crystal, space group, theory, result
Ba2CePuO6, P21/c, r²SCAN+U, magnetization 0.27 T
HfMn4Pt15, P4/mmm, r²SCAN, magnetization 0.71 T; P(EF) 21 %
Ni2MnFe3(PO4)6, R3, r²SCAN+U, magnetization 0.58 T; P(EF) 58 %
Ce3NiPt2In3, P-62m, r²SCAN, magnetization 0.16 T; P(EF) 45 %
PdSc7Br12, R-3, r²SCAN+rVV10, magnetization 0.022 T
NiMnSe3, R-3, r²SCAN, magnetization 0.37 T; P(EF) 70 %
MgCo4In, F-43m, r²SCAN, magnetization 1.00 T; P(EF) -51 %
Y2Co15Cu2, R-3m, r²SCAN, magnetization 1.22 T; P(EF) -55 %
GaCr3Se6, P3m1, r²SCAN, magnetization 0.48 T; P(EF) 90 %
VP4O12, C2/c, r²SCAN+U, magnetization 0.056 T
quadruple perovskite CaCu3Fe4O12, Im-3, r²SCAN+U, magnetization 0.53 T; P(EF) 100 %
AcCrPuO6, P-31c, r²SCAN+U, magnetization 0.44 T
VOF, C2, r²SCAN+U, magnetization 0.71 T
LaY2Sn, Cmcm, r²SCAN, magnetization 0.088 T; P(EF) 34 %
La3AgIn, Cmcm, r²SCAN, magnetization 0.010 T; P(EF) 4 %
CoSn2F6·6H2O, P-1, r²SCAN+U+rVV10, magnetization 0.12 T